formula	symmetry	case	functional	remark	result
Na2Au2Si	C2/c, no. 15	-	DFT-r2SCAN	-	imaginary dielectric function ε_2 (interband only) at 0.5 eV 49; imaginary dielectric function ε_2 (interband only) at 0.75 eV 35; imaginary dielectric function ε_2 (interband only) at 1 eV 23; imaginary dielectric function ε_2 (interband only) at 1.25 eV 16; imaginary dielectric function ε_2 (interband only) at 1.5 eV 13; imaginary dielectric function ε_2 (interband only) at 2 eV 11
CdZnS2	P-4m2, no. 115	Li replacing Cd (LiCd)	DFT-HSE06	further charges may be stable	transition level ε(+/-) measured from the VBM 0.33 eV; transition level ε(+/-) measured down from the CBM 2.21 eV
Nb6WZn	I4/mmm, no. 139	-	PET-OMat-S (machine-learned potential)	without LO-TO splitting	top zone-centre optical mode 221 1/cm
Ca2AgGe	P4/mmm, no. 123	-	DFT-r2SCAN	-	imaginary dielectric function ε_2 (interband only) at 3 eV 7.3; imaginary dielectric function ε_2 (interband only) at 5 eV 4.1
K2CuF8	C2/m, no. 12	-	DFT-r2SCAN	-	total magnetic moment per atom 0.1 μB per atom
Pd4CuSb	Cmmm, no. 65	-	DFT-r2SCAN	-	E_form -0.3 eV per atom
MoSeS	P-3m1, no. 164	F replacing S (FS)	r2SCAN+rVV10 with HSE06 band edges	-	zero-phonon line (ZPL) for electron capture at q = +1 0.77 eV; d_FC (electron capture, initial charge state +1) 0.23 eV; mean phonon energy ħω for electron capture at q = +1 20 meV; lower-bound estimate of the Huang–Rhys parameter S for electron trapping in charge state +1 11.8; classical ΔE_b for nonradiative electron capture at charge +1 0.30 eV; PL peak position for radiative electron capture by the +1 charge state 0.53 eV
Tl3Sr2PaSe6	C2/m, no. 12	-	r2SCAN+rVV10	-	m_e* along b 38 mₑ; conduction-band effective mass at 4° from the a axis 44 mₑ
Mn2CoO6	C2/m, no. 12	-	DFT-HSE06	not the ground state	total magnetic moment per atom 0.8 μB per atom
NbIr	P4/mmm, no. 123	-	DFT-r2SCAN	-	Nb 4d projected DOS at the Fermi level (states/eV per Nb atom) 0.90; Ir 5d projected DOS at the Fermi level (states/eV per Ir atom) 0.41
Cu3Au8Al2	C2/m, no. 12	-	DFT-r2SCAN	-	copper 3d occupation number per atom 9.8; occupied Cu 3d band centre relative to E_F -2.64 eV; gold 5d occupation number per atom 9.7; occupied Au 5d band centre relative to E_F -4.64 eV; aluminum 3p occupation number per atom 2.5; occupied Al 3p band centre relative to E_F -4.11 eV
Mg6Ir11B6	Pmmm, no. 47	-	DFT-r2SCAN	-	density of electronic states at ε_F 0.17 per eV per atom